Calculations on Mg2Rh2Si(100) surface [P4/mbm] (thickness t = 9.1 Å) with r2SCAN+SOC yield an electron work function of 3.63 eV.